Simulation summary

We ran r²SCAN on Zn$_{2}$OSe (space group I$\bar{4}$2d) (300 K) and found that its phonon thermal conductivity along the a axis is 11 W/mK, its lattice thermal conductivity along the b axis is 11 W/mK and its lattice thermal conductivity along [001] is 12 W/mK.
When CuPt$_{2}$S$_{4}$ (space group P2/m) (300 K) is calculated with r²SCAN, the lattice thermal conductivity is 10 W/mK, the lattice thermal conductivity κ$_{l}$ in the absence of isotopic disorder is 10 W/mK, the phonon thermal conductivity for a grain size of 100 nm is 4.9 W/mK, the phonon thermal diffusivity D$_{ph}$ is 5.0 mm²/s, the ρc_v is 2.05 MJ/(m³ K) and the anharmonic linewidth/frequency (heat-capacity-weighted, %) is 1.1.
We ran r²SCAN on KAu(IO3)4 (space group C2) (at 300 K) and found that its lattice thermal conductivity is 0.82 W/mK, its lattice thermal conductivity κ$_{l}$ in the absence of isotopic disorder is 0.82 W/mK, its phonon thermal conductivity for a grain size of 100 nm is 0.74 W/mK, its phonon thermal diffusivity D$_{ph}$ is 0.41 mm²/s, its ρc_v is 1.99 MJ/(m³ K) and its anharmonic linewidth/frequency (heat-capacity-weighted, %) is 4.4.
We ran r2SCAN+rVV10 on NdTeCl (space group P4/nmm) (300 K) and found that its phonon thermal conductivity along the a axis is 4.8 W/mK, its lattice thermal conductivity along the b axis is 4.8 W/mK and its lattice thermal conductivity along [001] is 3.6 W/mK.
When SrFe2(SO3)4 (space group P2/m) (at 300 K) is calculated with r2SCAN+U, the lattice thermal conductivity is 3.3 W/mK, the lattice thermal conductivity κ$_{l}$ in the absence of isotopic disorder is 3.3 W/mK, the phonon thermal conductivity for a grain size of 100 nm is 2.5 W/mK, the phonon thermal diffusivity D$_{ph}$ is 1.5 mm²/s, the ρc_v is 2.14 MJ/(m³ K) and the anharmonic linewidth/frequency (heat-capacity-weighted, %) is 2.7.
We ran r²SCAN on cubic lanthanum sesquioxide (300 K) and found that its lattice thermal conductivity is 6.5 W/mK, its lattice thermal conductivity κ$_{l}$ in the absence of isotopic disorder is 6.5 W/mK, its phonon thermal conductivity for a grain size of 100 nm is 3.6 W/mK, its phonon thermal diffusivity D$_{ph}$ is 3.3 mm²/s, its ρc_v is 1.95 MJ/(m³ K) and its anharmonic linewidth/frequency (heat-capacity-weighted, %) is 2.3.
When orthorhombic Nd$_{2}$TiO$_{5}$ (600 K) is calculated with r²SCAN, the lattice thermal conductivity is 3.0 W/mK, the lattice thermal conductivity κ$_{l}$ in the absence of isotopic disorder is 3.0 W/mK, the phonon thermal conductivity for a grain size of 100 nm is 2.4 W/mK, the phonon thermal diffusivity D$_{ph}$ is 1.2 mm²/s, the ρc_v is 2.61 MJ/(m³ K) and the anharmonic linewidth/frequency (heat-capacity-weighted, %) is 5.4.
When CdIn$_{4}$Sb$_{4}$Se (space group R3m) (300 K) is calculated with r2SCAN+rVV10, the phonon thermal conductivity along the a axis is 6.8 W/mK, the lattice thermal conductivity along the b axis is 6.8 W/mK and the lattice thermal conductivity along [001] is 6.0 W/mK.
We ran r²SCAN on 2H-AuAlO$_{2}$ (600 K) and found that its phonon thermal conductivity along the a axis is 17 W/mK, its lattice thermal conductivity along the b axis is 17 W/mK and its lattice thermal conductivity along [001] is 14 W/mK.
When CaMn3O(PO4)3 (space group P21/m) (at 300 K) is calculated with r2SCAN+U, the lattice thermal conductivity is 2.0 W/mK, the lattice thermal conductivity κ$_{l}$ in the absence of isotopic disorder is 2.0 W/mK, the phonon thermal conductivity for a grain size of 100 nm is 1.8 W/mK, the phonon thermal diffusivity D$_{ph}$ is 0.85 mm²/s, the ρc_v is 2.39 MJ/(m³ K) and the anharmonic linewidth/frequency (heat-capacity-weighted, %) is 3.8.
We ran r2SCAN+U on CuNi$_{3}$O$_{4}$ (space group Cmmm) (300 K) and found that its phonon thermal conductivity along the a axis is 18 W/mK, its lattice thermal conductivity along the b axis is 11 W/mK and its lattice thermal conductivity along [001] is 21 W/mK.
We ran r²SCAN on orthorhombic perovskite samarium scandium oxide (300 K) and found that its phonon thermal conductivity along the a axis is 4.4 W/mK, its lattice thermal conductivity along the b axis is 4.3 W/mK and its lattice thermal conductivity along [001] is 4.9 W/mK.